Computed values

GGA-PBEsol gives Ni₃PdSi₄ (space group #107) a unit cell volume (16 atoms) of 192.7 Å³. rev-vdW-DF2 gives germanium monoxide (space group #62) a unit cell volume (8 atoms) of 128.9 Å³. GGA-PBEsol predicts that Pb₃Si (space group #187) has a unit cell volume (Z = 2) of 220.0 Å³. HSE gives Ir₂AuZn₃ (space group #123) a unit cell volume (6 atoms) of 85.69 Å³ and a volume per atom of 14.28 Å³. r²SCANh gives defect chalcopyrite cadmium thiogallate a unit cell volume (Z = 2) of 318.8 Å³ and a volume per atom of 22.77 Å³. MACE-MPA-0 (machine-learned potential) predicts that CuAu-ordered InGaP₂ has a unit cell volume of 95.10 Å³ and a number of atoms in the cell of 4. PBE+D3(BJ) predicts that SnGeSe₄ (space group #10) has a unit cell volume (6 atoms) of 142.6 Å³. PET-OMat-S (machine-learned potential) predicts that B2 TiZn (space group #221) has a unit cell volume (2 atoms) of 31.14 Å³. PET-OMat-S (machine-learned potential) predicts that NiZnAs (space group P4/nmm) has a unit cell volume of 88.59 Å³ and a number of formula units Z of 2. GGA-PBE gives HZO (space group #166) a unit cell volume (hexagonal axes, 18 atoms) of 198.5 Å³ and a volume per atom of 11.03 Å³. r²SCAN predicts that In₆IrO₁₂ (space group #148) has a unit cell volume (hexagonal axes) of 698.2 Å³ and a number of formula units Z of 3. PET-OMat-S (machine-learned potential) predicts that Y₅CoHg₄ (space group #123) has a unit cell volume of 244.7 Å³ and a number of formula units Z of 1.